r2SCAN+rVV10 predicts that orthorhombic CsBiCdTe3 (Cmcm) has an electron density of states mass of 0.94 m_e, an effective density of conduction states at 300 K of 2.3e+19 per cm³, a distance to the next conduction band of 0.66 eV, a hole mass of 0.64 m_e, a hole density of states mass of 1.1 m_e and an effective density of valence states at 300 K of 2.8e+19 per cm³.
r2SCAN gives SnSi8C (R3m) a density of states within about 0.2 eV of the Fermi level of 0.103 states/eV per atom.
r2SCAN predicts that trigonal Tl2SnF6 (P-3m1) has a shear modulus of 11.7 GPa, a Young's modulus of 31.3 GPa, a Poisson ratio of 0.34, a density of 7.02 g/cm³, a hydrostatic bulk modulus of 32.7 GPa and a universal anisotropy index of 0.23.
r2SCAN with HSE06 band edges gives La replacing Ca (LaCa) in monoclinic Ca5Si2O8(CO3) (P2_1/c) (4e site, x = 0.04, y = 0.06, z = 0.26, in the growth limit that most favours the defect) a formation energy with Fermi level at valence band top (charge +1) of -2.86 eV, a formation energy with Fermi level at valence band top (charge 0) of 2.10 eV and a formation energy with Fermi level at valence band top (charge -1) of 6.77 eV.
r2SCAN predicts that orthorhombic La2LuYTi4O10S4 (Amm2) has a magnetic moment of 0.00 μB per atom.
r2SCAN gives orthorhombic SrPd2Ag2Al (Cmmm) a quadrupole coupling size (Pd) of 130 MHz, a highest NQR line (Pd) of 35.8 MHz, a field gradient Vzz (Ag) of -11.0 ×10²¹ V/m², a field gradient's asymmetry (Ag) of 0.05, a field gradient Vzz (Al) of -2.28 ×10²¹ V/m² and a field gradient's asymmetry (Al) of 0.95.
r2SCAN gives orthorhombic BaY2S4 (Pnma) a volume of 25.8 Å³ per atom.
MACE-MPA-0 (machine-learned potential) predicts that orthorhombic LaYMn2Co2As4 (C222) (at the lattice parameters of LaYMn2Co2P4) has a lowest optical phonon at the zone centre (negative if imaginary) of 88.85 cm⁻¹.
r2SCAN predicts that Ca4Bi6O13 (Amm2) (remark: without LO-TO splitting) has a highest zone-center phonon of 670 cm⁻¹.
r2SCAN+rVV10 gives CuTe(001) on top of GaP(100), fit 3 (remark: this method failed a lab check: work of separation) a work of separation of 0.296 J/m².
r2SCAN predicts that monoclinic UFeAs (C2/m) has a band centre from the Fermi level (filled shells, As 4s) of -11.71 eV, an electrons per atom (filled shells, As 4p) of 3.5 and a band centre from the Fermi level (filled shells, As 4p) of -3.95 eV.
HSE06 predicts that Cl substituting for S in CdHg2SSe2 (Cm) (1 in 6) has a calculated widest gap near the Fermi level of 0.538 eV and a calculated gap between filled and empty levels of 0.000 eV.
r2SCAN with HSE06's shift gives amorphous As8P10Se66Te16 (remark: a learned potential made the glass) a refractive index at 1550 nm of 3.061.
r2SCAN gives monoclinic Sc3Ga3Al (C2/m) a mean Bader charge (Sc) of 1.47 e, a mean Bader charge (Ga) of -1.73 e and a mean Bader charge (Al) of 0.77 e.
LAK gives tetragonal HfNb2Ru3 (P4/mmm) a volume of 16.9 Å³ per atom.
r2SCAN predicts that HfPt5 (Cmmm) has a unscreened plasma energy of free electrons of 4.71 eV, a least unscreened plasma energy over polarisations of 3.95 eV, a sunlight absorbed by an opaque piece of 39 %, a daylight through a 10 nm film of 16 %, a width of hyperbolic range of 0.00 eV and a mean interband ε2 from 800 to 2500 nm of 39.